{"compound": "NbKSe₂", "space_group": "P6₃/mmc", "method": "a thermal average over PBEsol's bands (fitted to HSE06's, with spin-orbit coupling)", "electrons' conductivity mass on HSE06's bands [mₑ]": 0.708}